Simulation summary

body-centered cubic F$_6$S; MACE-MPA-0+D3(BJ) (machine-learned potential); unit cell volume (14 atoms) 207.2 Å³
As$_2$BiGaIn$_2$ (Cm); PBEsol; unit cell volume 349.0 Å³; number of formula units Z 2